Calculations on MnPt8 in Immm, No. 71 with r2SCAN meta-GGA yield a formation energy from the elements of -0.2 eV per atom. With r2SCAN with HSE06 band edges, we obtain for interstitial Hf in Hf3ZrO8 in P-1 a transition level ε(4+/3+) measured from the VBM of 3.29 eV, a transition level ε(4+/3+) measured down from the CBM of 2.22 eV, a transition level ε(3+/2+) measured from the VBM of 3.86 eV, a transition level ε(3+/2+) measured down from the CBM of 1.65 eV, a transition level ε(2+/+) measured from the VBM of 4.16 eV and a transition level ε(2+/+) measured down from the CBM of 1.35 eV. Calculations on RbIBrF in R3m, No. 160 with r2SCAN+rVV10 yield a computed min. direct gap of 2.15 eV and a computed band gap including spin-orbit coupling of 1.83 eV. With MS-B86bl, we obtain for Sr2CoPO6 in Fm-3m, No. 225 a net magnetic moment μ of 0.4 μB/atom. Calculations on MnV3S8 in P63mc, No. 186 with r2SCAN meta-GGA yield a bulk modulus K of 59 GPa. With r2SCAN+rVV10, we obtain for P42/mnm GeO2(100) on P21212 As2SO6(001) a work of separation per unit area of 0.304 J/m^2, a minimum atom–atom distance between film and substrate of 2.68 angstrom and a potential step due to the interface dipole of 0.378 eV. With r2SCAN meta-GGA, we obtain for Fe2ScIrO6 in P-3m1, No. 164 a bulk modulus K of 204 GPa. Calculations on Ca4Al3CrSiBO14 in P1, No. 1 with r2SCAN+U yield a bulk modulus K of 110 GPa. Calculations on HfZrPt2Ga4 in Amm2 (at 8 GPa) with r2SCAN meta-GGA yield a min. optical phonon freq. at Γ (imag. as negative) of 83.91 1/cm. Calculations on RbPdF4 in C2/c, No. 15 with HSE06 hybrid DFT yield a computed min. direct gap of 2.70 eV. With DFT (PBEsol), we obtain for Mn3PtC in P-4m2, No. 115 a formation energy from the elements of -0.2 eV per atom. Calculations on BaCa2Zn2Si2 in R-3m, No. 166 with r2SCAN meta-GGA yield a real dielectric function ε1(633 nm) of 17 and an imaginary part of the dielectric function at 633 nm of 14. Calculations on TiRuPdPt in Pmmm with DFT (PBEsol) yield a min. optical phonon freq. at Γ (imag. as negative) of 117.0 1/cm, a λ of 0.391 and an electronic mean free path ℓ at room temperature of 5.323 nm. Calculations on Sr2BiNbO6 in C2/m (on the lattice of Ba2BiNbO6) with DFT (PBEsol) yield a computed band gap of 2.1 eV. With r2SCAN meta-GGA, we obtain for WZr2TiN2 in Amm2, No. 38 a volume per atom of 14 A^3/atom. With optB86b-vdW, we obtain for Au7Co in Fm-3m, No. 225 (remark: not the ground state) a formation energy from the elements of 0.1 eV per atom.